DFT results

rhombohedral lithium plutonium oxide Li8PuO6 in #148 by r2SCAN meta-GGA → electron effective mass 7.70 m_e
trigonal AlAsSiS in #156, +1% (0001) biaxial strain by rev-vdW-DF2 → electron effective mass 0.50 m_e
Pr4NS3Cl3 in P63mc by r2SCAN meta-GGA → field gradient Vzz (N) 1.32 ×10²¹ V/m², field gradient's asymmetry (N) 0.00, quadrupole coupling size (N) 0.651 MHz, highest NQR line (N) 0.488 MHz, field gradient Vzz (S) -1.59 ×10²¹ V/m², field gradient's asymmetry (S) 0.93
rhombohedral scandium hafnium arsenide Sc5Hf3As8 in #166 by r2SCAN meta-GGA → shear modulus 70.9 GPa, Young's modulus 174 GPa, Poisson ratio 0.23, density 7.02 g/cm³, hydrostatic bulk modulus 106 GPa, universal anisotropy index 0.56
trigonal thallium copper nickel bromide Tl3Cu2NiBr9 in #164 by r2SCAN+U+rVV10 → resistivity times mean free path along worst axis 67.6 ×10⁻¹⁶ Ω m², spin polarisation of current 93 %
TiAs2 in I4/mcm by r2SCAN meta-GGA → wavelength (dip in reflectance) 420 nm, reflectance (dip in reflectance) 44 %
RbAgNpCl6 in P-31c by r2SCAN+rVV10 → energy above hull 30 meV/atom, cohesive energy 3.76 eV/atom, density 3.64 g/cm³, formation energy with spin-orbit coupling -1.896 eV/atom
CuAlTe2(001) (I-42d)/CdSe(100) (F-43m) heterojunction, lattice match 2 by r2SCAN+rVV10 with HSE06 band edges (remark: not checked against measurements) → valence offset (film less substrate) 0.99 eV, conduction offset (film less substrate) 1.71 eV
monoclinic intermetallic NbFe2Ni8 in #12 by r2SCAN+SOC → spin magnetisation 0.89 T
orthorhombic intermetallic Ti2Sn3(100) slab in #64, terminated by Ti0.25Sn0.25 (out of TiSn), with TiSn2 beneath by r2SCAN meta-GGA → work function 4.1 eV
tetragonal copper cadmium tin telluride Cu2CdSnTe4 in #121 by HSE06+SOC → undoped conductivity over relaxation time (a, 300 K) 7e-05 ×10¹⁸ per Ω m s, undoped conductivity over relaxation time (a, 600 K) 0.030 ×10¹⁸ per Ω m s, undoped conductivity over relaxation time (a, 900 K) 0.30 ×10¹⁸ per Ω m s, undoped conductivity over relaxation time (c, 300 K) 7.4e-05 ×10¹⁸ per Ω m s, undoped conductivity over relaxation time (c, 600 K) 0.030 ×10¹⁸ per Ω m s, undoped conductivity over relaxation time (c, 900 K) 0.28 ×10¹⁸ per Ω m s
Zn2MnAl3S8 in R-3m by r2SCAN meta-GGA → resistivity times mean free path along worst axis 122 ×10⁻¹⁶ Ω m², spin polarisation of current 100 %
TiIr2In in Fm-3m by GAM → lowest optical phonon at the zone centre (negative if imaginary) 111.6 cm⁻¹
monoclinic hafnium sulfide Hf4S5 in #8 by r2SCAN+rVV10 → formation energy -1.8 eV/atom
orthorhombic Y3CBi in #63 by r2SCAN meta-GGA → elastic constant (C11) 118 GPa, elastic constant (C12) 47.2 GPa, elastic constant (C13) 58.2 GPa, elastic constant (C22) 93.7 GPa, elastic constant (C23) 53.9 GPa, elastic constant (C33) 154 GPa
BaZnTe2O7 in Ama2, at 5 GPa by r2SCAN+D3(BJ)-ATM → mean electronic relative permittivity 4.082, long-wavelength refractive index (mean over directions) 2.020